DFT results

| Formula | Space group | System | Method | Remark | Result |
|---|---|---|---|---|---|
| Au<sub>2</sub>HPS<sub>4</sub> | P1 | +3% biaxial strain in (001), no Poisson relaxation | PBEsol | - | lowest optical phonon frequency at Γ (imaginary shown as negative) 42.47 cm⁻¹; mean electronic dielectric constant ε<sub>∞</sub> 5.774; mean long-wavelength refractive index 2.403 |
| ScZrRu | Ima2 | - | r2SCAN | - | small-sphere absorption in water over the 400–700 nm range 13 μm²/μm³; small-sphere absorption in water over the 700–1350 nm range 4.6 μm²/μm³ |
| LaCo<sub>2</sub>B<sub>6</sub> | Immm | - | r2SCAN | - | principal EFG component V<sub>zz</sub> at the La site 15.7 ×10²¹ V/m²; La-site field-gradient asymmetry parameter 0.20; La NQCC (absolute value) 78.4 MHz; highest nuclear quadrupole resonance frequency of lanthanum 16.7 MHz; principal EFG component V<sub>zz</sub> at the Co site -1.10 ×10²¹ V/m²; Co-site field-gradient asymmetry parameter 0.08 |
| MgRh<sub>2</sub>Sb | P4/mmm | - | r2SCAN | - | ħω_p (intraband, unscreened) 5.88 eV; smallest principal value of unscreened ħω_p 4.74 eV; first (lowest) plasmon energy 17.80 eV; solar absorptance at zero transmittance 42 %; luminous transmittance of a 10 nm thick film 27 %; energy width ΔE of the hyperbolic window 0.00 eV |
| Ba2HfPdO6 | Fm-3m | - | LDA | doubtful | electron effective mass 0.42 m₀ |
| NaZnSiO3(OH) | P212121 | holes | r2SCAN + SOC | - | thermopower S with 1e+18 carriers/cm³ at 600 K 788 μV/K; thermopower S with 1e+19 carriers/cm³ at 600 K 589 μV/K; thermopower S with 1e+20 carriers/cm³ at 600 K 392 μV/K; thermopower S with 1e+21 carriers/cm³ at 600 K 198 μV/K |
| BaYAgTeSe<sub>2</sub> | Cmcm | - | r2SCAN+rVV10 | - | energy above hull (E<sub>hull</sub>) 68 meV atom⁻¹; energy of cohesion 4.61 eV atom⁻¹; crystal density 5.88 g/cm^3; formation enthalpy with spin-orbit coupling -1.666 eV atom⁻¹ |
| MgHf<sub>2</sub>B<sub>6</sub> | P6/mmm | - | PET-OMat-S (machine-learned potential) | - | bulk modulus B 214 GPa |
| CsSrH<sub>2</sub>F | P4/mmm | - | r2SCAN | - | electron effective mass 0.46 m₀ |
| BiAlIrO6 | P-31c | - | r2SCAN | - | shortest Al–O distance 1.90 Å; shortest Ir–O distance 1.93 Å; shortest Bi–O distance 2.34 Å |
| LaTaO<sub>4</sub> | P2/c | - | r2SCAN + SOC | - | valence-band spin-splitting energy 0.00 meV; valence-band spin-splitting constant 0.00 eV Å; spin-orbit-induced spin splitting in the conduction band 0.00 meV; spin-splitting parameter α of the conduction band 0.00 eV Å |
| Ti<sub>2</sub>Co<sub>2</sub>Pt | P4/mbm | - | r2SCAN | - | critical temperature for antiferromagnetic order 357 K; magnetic ordering temperature in the mean-field approximation 630 K; Θ<sub>CW</sub> 500 K |
| C<sub>12</sub>H<sub>12</sub>N<sub>10</sub>O<sub>10</sub>S<sub>2</sub>Zn | P-1 | - | r2SCAN+rVV10 | - | S NQCC (absolute value) 12.6 MHz; highest nuclear quadrupole resonance frequency of sulfur 6.51 MHz |
| ScAlO<sub>3</sub> perovskite | - | (100) slab, thickness t = 5.2 Å | r2SCAN | - | surface electron affinity χ 2.50 eV |
| C-type Sc<sub>2</sub>O<sub>3</sub> | - | magnesium–magnesium complex (Mg<sub>Sc</sub>–Mg<sub>Sc</sub>) | HSE06 | - | (0/-2) thermodynamic transition level above the valence band edge 1.37 eV; (0/-2) thermodynamic transition level below the conduction band edge 4.33 eV |
| IrV<sub>2</sub>O<sub>5</sub> | Pm | - | r2SCAN+U | the magnetic order is undecided | net magnetization 0.27 Bohr magnetons per atom |